DFT results

AlBAsSb [No. 25] / BEEF-vdW / volume of the conventional unit cell (4 atoms): 85.79 Å³ / volume per atom: 21.45 Å³
Ni₇Ga [No. 139] / HSEsol (remark: doubtful) / cell volume V (16 atoms): 171.5 Å³
PtNiGe [Pmn21] / r2SCAN / volume of the conventional unit cell: 169.6 Å³ / number of atoms in the cell: 12
Rb₄Ge₉ [No. 107] / r2SCAN / unit cell volume (26 atoms): 874.1 Å³